Computed values

When RuCo5 (P-62m) is calculated with DFT (PBEsol), the aggregate shear-wave velocity V_S is 3.564 km/s and the Debye temperature Θ_D from the average sound velocity is 535.0 K. We ran DFT (r2SCAN) on BaBiZnF7 (P21/c) and found that its E_above_hull is 31 meV atom⁻¹, its cohesive energy E_c is 4.27 eV per atom, its theoretical density is 6.12 g/cm3 and its formation enthalpy with spin-orbit coupling is -3.016 eV per atom. When LiBa2AuBi2 (P-6m2) is calculated with hybrid DFT (HSE06), the theoretical band-gap energy is 0.00 eV. We ran r2SCAN+rVV10 on HgCdTe2 (P-4m2) and found that its average on-site IFC (Hg) is 62 N/m, its average on-site IFC (Cd) is 76 N/m and its average on-site IFC (Te) is 104 N/m. When Cu(BF4)F2 (C2/m) is calculated with r2SCAN+rVV10, the maximum magnetic moment on an individual atom is 1.14 μ_B, the magnetization is 0.00 T and the energy by which FM order is favored over the best competing order is -153 meV per magnetic atom. We ran r2SCAN+rVV10 with HSE06 band edges on Sn replacing Sb in Ba2AgSb (Fm-3m) (growth conditions most conducive to defect formation) and found that its formation energy at the VBM for charge state 0 is 0.42 eV and its formation energy at the VBM for charge state -1 is 0.42 eV. When BaSr2Pt7B2 (R-3m) is calculated with DFT (r2SCAN), the average QTAIM charge of Ba is 1.27 e, the average QTAIM charge of Sr is 1.38 e, the average QTAIM charge of Pt is -0.66 e and the average QTAIM charge of B is 0.29 e. We ran DFT (r2SCAN) on YV6Ge6 (Immm) and found that its E_form is -0.46 eV per atom.